Simulation summary

PBE gives wurtzite ZnS in P6₃mc a cell volume (4 atoms) of 80.74 Å³ and a volume per atom of 20.18 Å³.

PBEsol gives rutile-type FeF₂ a cell volume of 71.78 Å³ and a number of formula units Z of 2.

PET-OMat-S (machine-learned potential) gives tetragonal Au₄BN₂Cl in P4/mmm a cell volume of 130.6 Å³ and a number of atoms in the cell of 8.

r2SCAN+SOC gives hexagonal YHfCu₄Al₂ in P-6m2 a cell volume of 128.3 Å³ and a number of formula units Z of 1.

PBEsol gives rhombohedral PdAuSn₆ in R-3 a cell volume (hexagonal axes) of 581.1 Å³ and a number of atoms in the cell of 24.

PBEsol predicts that TaNi in P4/nmm has a cell volume of 56.29 Å³, a number of atoms in the cell of 4 and a volume per atom of 14.07 Å³.

PBE predicts that tetragonal LiOH in P4/nmm has a cell volume (Z = 2) of 58.62 Å³.

PBEsol predicts that orthorhombic Ca₂ScNbO₆ in Pmm2 has a cell volume of 130.9 Å³ and a number of formula units Z of 1.

HSE06 predicts that MgGa2SnN4 in Amm2 has a cell volume of 201.6 Å³ and a number of formula units Z of 2.

rVV10 predicts that Cd3InAlS6 in R3m has a cell volume (hexagonal axes, Z = 3) of 797.2 Å³.

r2SCAN+rVV10 gives tetragonal K₅PtO₂Te in P4/mmm a cell volume of 259.3 Å³ and a number of formula units Z of 1.

PBEsol gives rhombohedral RbCeS₂ in R-3m a cell volume (hexagonal axes, 12 atoms) of 340.3 Å³.

r2SCAN predicts that cubic LiMgPdSb in F-43m has a cell volume of 283.0 Å³, a number of formula units Z of 4 and a volume per atom of 17.69 Å³.

r2SCAN gives tetragonal ZrIr₂Li in P4/mmm a cell volume of 60.62 Å³ and a number of formula units Z of 1.

r2SCAN predicts that orthorhombic Ag₂HgSI₂ in Cmc2₁ has a cell volume of 762.0 Å³ and a number of formula units Z of 4.

WC predicts that trigonal Hg₂Cd₂S₃Se in P3m1 has a cell volume of 208.0 Å³ and a number of atoms in the cell of 8.

PBEsol predicts that Ga7YP8 in P3m1 has a cell volume of 338.9 Å³ and a number of formula units Z of 1.

GFN1-xTB (tight binding) predicts that orthorhombic InAl₇N₂P₆ in Pmm2 has a cell volume of 320.0 Å³ and a number of formula units Z of 1.

r2SCAN+rVV10 predicts that tetragonal CaNi₄As₄ in P4/mmm has a cell volume of 154.7 Å³ and a number of formula units Z of 1.

MS2 gives trigonal Al₅GaAs₆ in P31m a cell volume of 275.6 Å³ and a number of formula units Z of 1.

PBEsol+U gives rhombohedral CaLa₂CrO₆ in R-3 a cell volume (hexagonal axes, 30 atoms) of 389.8 Å³.

r2SCAN predicts that rhombohedral SrMgPt₄Sn₂ in R-3m has a cell volume (hexagonal axes, 24 atoms) of 484.5 Å³ and a volume per atom of 20.19 Å³.

EAM (force field) gives TaNi2 in I4/mmm (remark: doubtful: it relaxed to a cell whose proportions differ from the given one's by over 8%) a cell volume (6 atoms) of 76.38 Å³ and a volume per atom of 12.73 Å³.

LAK gives tetragonal SrZn₂SnGe in I4mm a cell volume of 236.0 Å³ and a number of formula units Z of 2.

r2SCAN predicts that Pt3Si in Pm-3m has a cell volume of 58.41 Å³ and a number of formula units Z of 1.

r2SCAN gives rhombohedral AgInSe₂ in R3m a cell volume (hexagonal axes, 12 atoms) of 339.8 Å³.

r2SCAN predicts that Zr4WC5 in R-3m has a cell volume (hexagonal axes) of 372.5 Å³, a number of formula units Z of 3 and a volume per atom of 12.42 Å³.

r2SCAN predicts that tetragonal Ni₃P in I-4 has a cell volume (Z = 8) of 340.2 Å³.

r2SCAN+U+rVV10 gives rock-salt CaO in Fm-3m a cell volume of 109.2 Å³ and a number of formula units Z of 4.

r2SCAN gives monoclinic La₂RhPdAu in P2₁/m a cell volume (10 atoms) of 245.5 Å³.

vdW-DF-cx gives B1 LiCl a cell volume (Z = 4) of 132.7 Å³ and a volume per atom of 16.59 Å³.

r2SCAN+rVV10 gives B-phase VO₂ a cell volume of 268.1 Å³ and a number of formula units Z of 8.